Simulation summary

crystal & method & conduction band step from the first layer to the second layer [eV] & valence band step from the second layer to the first layer [eV] & calculated Eg(first layer) [eV] & calculated Eg(second layer) [eV] \\
\hline
Si0.875Sn0.125/Si on Si(110) & HSE06 + SOC & 0.227 & 0.526 & 0.370 & 1.123 \\